First-principles data

* Zr$_2$VC$_3$ (P-3m1, no. 164): PBEsol+DMFT linear specific heat coefficient γ 7.746 mJ/(mol K²)
* Mg$_2$CoZn$_3$ (R-3m, no. 166): PBEsol+DMFT linear specific heat coefficient γ 9.870 mJ/(mol K²)
* Co$_2$PtCu (Pmmm, no. 47): PBEsol+DMFT linear specific heat coefficient γ 79.28 mJ/(mol K²)
* CoZnSn (Amm2, no. 38): PBEsol+DMFT linear specific heat coefficient γ 5.850 mJ/(mol K²)